r2SCAN meta-GGA gives Eu4B2O9 (P-1) a theoretical bandgap energy of 0.33 eV.
RPBE predicts that cobalt sulfate (Cmcm, no. 63) (+2.4% biaxial strain parallel to (100)) has a theoretical bandgap energy of 0.58 eV.
DFT (PBEsol) predicts that YSeH (P-6m2, no. 187) (uniaxially strained by +0.8% along [11-20]) has a theoretical bandgap energy of 1.32 eV.
HSE06 hybrid DFT predicts that lead indium tantalate (R3, no. 146) has a theoretical bandgap energy of 4.05 eV.